Q: What does DFT-r2SCAN give for neutral V$_{\mathrm{B}}$ in LaNiBN (P4/nmm) (B-rich)?
A: The unrelaxed defect formation energy is 2.52 eV and the ΔM$_{net}$ is 0.0 μB.